With DFT (PBEsol), we obtain for Rb2AuInBr4 (P2/m) a unit-cell volume of 296.7 Å³ and a number of formula units Z of 1.
With DFT (r2SCAN), we obtain for CsThPd4Si2P2 (P4/mmm) a unit-cell volume (Z = 1) of 212.5 Å³.
Calculations on Ge3 Ni2 Zr3 (Cmcm, orthorhombic) with DFT (r2SCAN) yield a unit-cell volume (Z = 4) of 523.2 Å³.
Calculations on half-Heusler HfPtSn with PET-OMat (a learned potential that was trained on PBE), at its own relaxed structure and not DFT's yield a unit-cell volume of 259.6 Å³ and a number of atoms in the cell of 12.
With hybrid DFT (HSE06), we obtain for Cu2 In1 S1 Sc1 Se3 (P1, triclinic) a unit-cell volume (8 atoms) of 191.0 Å³.
With MS0, we obtain for Ru5 Ti1 (P$\bar{6}$2m, hexagonal) a unit-cell volume (6 atoms) of 82.62 Å³.
Calculations on Cd1 O2 Sn1 (P4mm, tetragonal) with rev-vdW-DF2 (remark: doubtful) yield a unit-cell volume (4 atoms) of 69.63 Å³.
With DFT (PBEsol), we obtain for Mo3 Ni2 Pt2 W1 (Pmm2, orthorhombic) a unit-cell volume of 111.8 Å³ and a number of formula units Z of 1.
With MACE-MPA-0 (machine-learned potential), we obtain for K4 Pd2 Se3 Te1 (Cm, monoclinic) a unit-cell volume of 607.3 Å³, a number of formula units Z of 2 and a volume per atom of 30.37 Å³.
With vdW-DF3-opt2, we obtain for Cs1 Na3 P2 Rb2 (R$\bar{3}$m, rhombohedral) a unit-cell volume (hexagonal axes) of 842.1 Å³ and a number of atoms in the cell of 24.
Calculations on Be1 Cs1 F3 (Pnma, orthorhombic) with DFT (r2SCAN) yield a unit-cell volume (Z = 4) of 365.2 Å³ and a volume per atom of 18.26 Å³.
Calculations on Ge3 Ni1 Pd1 Ru2 Si1 (Pm, monoclinic) with DFT (PBEsol) yield a unit-cell volume (Z = 1) of 113.5 Å³ and a volume per atom of 14.18 Å³.
With PET-MAD-S 1.6 (machine-learned potential), we obtain for Cd1 O6 Te1 Ti1 (P$\bar{3}$1c, trigonal) a unit-cell volume (Z = 2) of 221.3 Å³.
With DFT (r2SCAN), we obtain for Ru2 Sc1 Si1 (Cmcm, orthorhombic) a unit-cell volume (16 atoms) of 236.8 Å³.
Calculations on Ag2MnGaS4 (I-4) with DFT (r2SCAN) yield a unit-cell volume of 345.9 Å³, a number of atoms in the cell of 16 and a volume per atom of 21.62 Å³.
Calculations on Ag1 C1 Mo6 (Cm, monoclinic) with DFT (r2SCAN) yield a unit-cell volume of 2347 Å³, a number of formula units Z of 20 and a volume per atom of 14.67 Å³.
With MS0, we obtain for Al10 Nb1 Pt4 Ta1 (Cmmm, orthorhombic) a unit-cell volume of 483.3 Å³ and a number of atoms in the cell of 32.
Calculations on Mg3 Y4 Zn1 (P4/mmm, tetragonal) with DFT (r2SCAN) yield a unit-cell volume (8 atoms) of 211.1 Å³.
With DFT (PBE), we obtain for As1 Ga2 P1 (P3m1, trigonal) a unit-cell volume of 89.05 Å³, a number of formula units Z of 1 and a volume per atom of 22.26 Å³.
With r²SCAN+D3(BJ), we obtain for Br6 Lu1 Sb1 (C2, monoclinic) a unit-cell volume (Z = 2) of 539.2 Å³.
With PET-MAD-S 1.6 (machine-learned potential), we obtain for At3 K1 Rb2 (P$\bar{3}$m1, trigonal) a unit-cell volume of 328.9 Å³ and a number of formula units Z of 1.
With PET-OMAD-S (machine-learned potential), we obtain for defect chalcopyrite CdIn$_2$Se$_4$ (I$\bar{4}$, tetragonal) a unit-cell volume (14 atoms) of 394.9 Å³.
Calculations on CsSc(SeO3)2 (Pnma) with r²SCAN+D3 yield a unit-cell volume of 676.8 Å³ and a number of formula units Z of 4.
With DFT (r2SCAN), we obtain for Be1 C4 Cd1 N4 S4 (P2$_1$, monoclinic) a unit-cell volume of 710.6 Å³ and a number of atoms in the cell of 28.
Calculations on Fe1 Mo4 (I4/m, tetragonal) with DFT (r2SCAN) yield a unit-cell volume (Z = 2) of 150.4 Å³.
With DFT (r2SCAN), we obtain for Ag1 Bi1 Na2 S4 (P2, monoclinic) a unit-cell volume (Z = 2) of 349.4 Å³.
With DFT (r2SCAN), we obtain for CaAlSb (I4/mmm) a unit-cell volume (12 atoms) of 304.3 Å³.
With OFR2, we obtain for Mg3Pd2In (P4/mmm) a unit-cell volume of 105.3 Å³ and a number of formula units Z of 1.
With HSEsol, we obtain for As1 B2 N1 (Pmn2$_1$, orthorhombic) a unit-cell volume of 74.17 Å³ and a number of formula units Z of 2.
With DFT (PBE), we obtain for Co1 Si1 Ti1 (Pnma, orthorhombic) a unit-cell volume of 157.0 Å³ and a number of formula units Z of 4.
Calculations on Sr2TiGeO6 (Fm-3m) with DFT (r2SCAN) yield a unit-cell volume (Z = 4) of 457.2 Å³.
Calculations on Au1 Hf2 N1 Ti1 (P4/mmm, tetragonal) with DFT (r2SCAN) yield a unit-cell volume of 79.70 Å³ and a number of formula units Z of 1.